Computed values

formula; symmetry; method; remark; result
Ni₂Ga; P6₃/mmc; GGA-PBEsol; -; "cell volume 68.75 Å³; number of atoms in the cell 6"
RuCo₅; P2/m; GGA-PBE; -; "conventional cell volume 68.83 Å³; number of atoms in the cell 6"
Cs₄Au₂SbP; Amm2; DFT-LDA; -; "volume of the conventional unit cell 548.6 Å³; number of formula units Z 2; volume per atom 34.29 Å³"
ScMnIr; Imma; PET-OMat-S (machine-learned potential); doubtful: it relaxed to a cell whose proportions differ from the given one's by over 8%; conventional cell volume (Z = 4) 190.3 Å³
PbSiC₂; P3m1; DFT-LDA; -; "unit cell volume 106.8 Å³; number of atoms in the cell 8"
CsNaS; P2₁3; r²SCAN; -; "unit cell volume (Z = 4) 406.2 Å³; volume per atom 33.85 Å³"
Hf5Co3; P4/mmm; r²SCAN; -; volume of the unit cell (8 atoms) 139.5 Å³
Hf₃ZrSe₂S₂Te₄; Cm; PBE+D3(BJ); -; "cell volume 627.5 Å³; number of atoms in the cell 24"
Ti₂Ni₂InSb; I4̄2d; PET-OMat-S (machine-learned potential); -; volume of the conventional unit cell (Z = 4) 420.2 Å³
Y₅Pb₃; P6₃/mcm; HSE; -; "unit cell volume 468.5 Å³; number of formula units Z 2"
CsBe₄P₃; P4/mmm; r²SCAN; -; "unit cell volume 136.9 Å³; number of formula units Z 1"
SnMoS4; P21/m; PBE+D3(BJ); -; "cell volume 238.2 Å³; number of atoms in the cell 12"
Cu₄AlGa₂BS₈; C2; r²SCAN; -; "unit cell volume 555.0 Å³; number of atoms in the cell 32"
Ba₃Zn₂As₂O₂; R3̄m; r²SCAN; -; "unit cell volume (hexagonal axes) 635.6 Å³; number of formula units Z 3"
CsAlP2S7; C2; r²SCAN+rVV10; -; "conventional cell volume 546.5 Å³; number of atoms in the cell 22"
In₃GaSe₄; P3m1; SevenNet-l3i5+D3(BJ) (machine-learned potential); -; volume of the unit cell (8 atoms) 227.8 Å³
Sr₄Hg₃Tl; P4/mmm; r²SCAN; -; unit-cell volume (8 atoms) 254.7 Å³
Cd₄SiAs₄; P2₁; r²SCAN+rVV10; -; unit cell volume (54 atoms) 1320 Å³
Fe₂TcSi; I4/mmm; GGA-PBE; -; "unit cell volume 95.84 Å³; number of atoms in the cell 8"
Li₂MgFe₂O₅; R3̄m; r²SCAN+U; -; "unit-cell volume (hexagonal axes) 1193 Å³; number of formula units Z 12; volume per atom 9.940 Å³"
TiCuAl₃; P3m1; r²SCAN; -; "volume of the unit cell 81.96 Å³; number of atoms in the cell 5"
SnP₂; P2₁/m; DFT-LDA; -; "unit cell volume 128.0 Å³; number of formula units Z 2"
Hf₁₁TiN₁₆; P4̄; r²SCANh; -; "conventional cell volume 298.2 Å³; number of atoms in the cell 28"
Li₂CdSnGa₂; R3m; GGA-PBEsol; -; cell volume (hexagonal axes, 18 atoms) 370.0 Å³